Computed values

r²SCAN run on amorphous W77N18Si5 (remark: a learned potential made the glass; some cells are partly ordered) finished: Kubo-Greenwood dc resistivity at T = 300 K = 170 micro-ohm cm
r²SCAN+SOC run on Y₃GaS₆ (#36), free holes finished: maximum power factor divided by relaxation time at 300 K = 9.6 ×10¹⁰ W/(m K² s), maximum power factor divided by relaxation time at 600 K = 27 ×10¹⁰ W/(m K² s), maximum power factor divided by relaxation time at 900 K = 38 ×10¹⁰ W/(m K² s)
PET-MAD-S 1.6 (machine-learned potential) run on RhAl2Cu2 (P4/m), -0.5% biaxial strain in the (001) plane (remark: doubtful: it relaxed to a cell whose proportions differ from the given one's by over 8%) finished: energy relative to the unstrained structure = 0.225 meV atom⁻¹, average in-plane stress (σ_xx + σ_yy)/2 (tensile > 0) = -0.546 GPa
r²SCAN run on Ca₂Au₅Zn₁₂ (#166) finished: DOS(E_F) (with SOC) = 0.29 per eV per atom
r²SCAN run on CoIr₂Zn (#160) finished: Fermi-level density of states = 0.64 per eV per atom
HSE06 run on Rb₂FeI₄ (#4), neutral missing iodine atom (site 1 of 4), simulation box of 28 atoms (remark: doubtful) finished: computed width of the largest electronic gap close to E_F = 0.995 eV
r²SCAN+rVV10 run on Rh₄InBi₁₂ (#204) finished: Fermi-level density of states = 0.34 per eV per atom
optPBE-vdW run on Y₈BTe₄S₃ (#166), carbon replacing sulfur, 1 out of 6 finished: near-Fermi-level density of states (DOS, window half-width ≈ 0.4 eV) = 0.348 states/eV per atom
r²SCAN run on PrCr₂B₆ (#71), neutral missing boron atom, 4h site at (0, 0.14, 0.5), B-rich conditions finished: unrelaxed E_form = 2.30 eV, ΔM_tot (excluding 4f moments) = 0.1 μB
r²SCAN+rVV10 run on GdOI (P4/nmm) finished: mean Gd spin magnetic moment including the spin polarization it induces = 7 μB
r²SCAN run on niobium monoxide (NbO) (#129) finished: ρ = 7.777 g/cm3, average nearest-neighbor distance = 2.171 Å, lattice parameter a = 2.860 Å, length of lattice vector c = 5.685 Å, ⟨d⟩ from the Nb site to its 6 NNs = 2.330 Å [experiment: NbO (cubic, Pm-3m): density 7.3 g/cm³ (theoretical density)]
PET-OMAD-S (machine-learned potential) run on Ca2Ag (I4/mmm) (remark: without LO-TO splitting) finished: highest optical phonon frequency at Γ = 172 cm^-1